Calculated properties

formula	symmetry	theory	conventional cell volume (16 atoms) [Å³]
orthorhombic ScZr₂As	Cmcm	r2SCAN+D3(BJ)	330.5